Ti2Te3Se [Pm] by r2SCAN+rVV10 => energy above hull (E_hull) 6 meV per atom, cohesive energy 4.29 eV per atom, density of states at the Fermi energy 0.34 per eV per atom, bare electronic specific heat coefficient γ 4.80 mJ/(mol K²), mass density 5.88 g cm⁻³, heat of formation with spin-orbit effects included -0.945 eV per atom
La3RhAg [Pnma] by DFT-r2SCAN => energy above hull (E_hull) 7 meV per atom, cohesive energy 4.49 eV per atom, density of states at the Fermi energy 0.90 per eV per atom, bare electronic specific heat coefficient γ 10.60 mJ/(mol K²), mass density 7.14 g cm⁻³
Y2Pt4SnGe3 [P-4m2] by DFT-r2SCAN => energy above hull (E_hull) 64 meV per atom, cohesive energy 5.49 eV per atom, density of states at the Fermi energy 0.63 per eV per atom, bare electronic specific heat coefficient γ 14.9 mJ/(mol K²), mass density 11.27 g cm⁻³, heat of formation with spin-orbit effects included -0.885 eV per atom
CaLaNiZn [Amm2] by DFT-r2SCAN => energy above hull (E_hull) 41 meV per atom, cohesive energy 3.27 eV per atom, density of states at the Fermi energy 0.59 per eV per atom, bare electronic specific heat coefficient γ 5.60 mJ/(mol K²), mass density 5.16 g cm⁻³
Sr2Pt7GaP3 [I-4m2] by DFT-r2SCAN => energy above hull (E_hull) 23 meV per atom, cohesive energy 5.22 eV per atom, density of states at the Fermi energy 0.34 per eV per atom, bare electronic specific heat coefficient γ 10.3 mJ/(mol K²), mass density 12.48 g cm⁻³, heat of formation with spin-orbit effects included -0.855 eV per atom
CaPt3Al6 [P21/m] by DFT-r2SCAN => energy above hull (E_hull) 67 meV per atom, cohesive energy 4.98 eV per atom, density of states at the Fermi energy 0.28 per eV per atom, bare electronic specific heat coefficient γ 6.5 mJ/(mol K²), mass density 7.46 g cm⁻³, heat of formation with spin-orbit effects included -0.907 eV per atom
SrScAsH2 [Cmcm] by DFT-r2SCAN => energy above hull (E_hull) 0.0 meV per atom, cohesive energy 3.76 eV per atom, density of states at the Fermi energy 0.005 per eV per atom, bare electronic specific heat coefficient γ 0.055 mJ/(mol K²), mass density 4.08 g cm⁻³
Sc4CNS2 [P-3m1] by DFT-r2SCAN => energy above hull (E_hull) 43 meV per atom, cohesive energy 6.14 eV per atom, density of states at the Fermi energy 0.27 per eV per atom, bare electronic specific heat coefficient γ 5.20 mJ/(mol K²), mass density 3.78 g cm⁻³